BLYP gives ZnNiRhSc in F-43m a theoretical band gap of 0.00 eV.